[r²SCAN+rVV10 shifted to the HSE06 gap] SnRaF4 (space group P4/nmm): static index of refraction (electronic only) = 1.77, electronic contribution to the dielectric constant = 3.14, index of refraction at 589 nm = 1.81, Δn (long-wavelength limit) = 0.071, birefringence (λ = 589 nm) = 0.091, Abbe no. = 24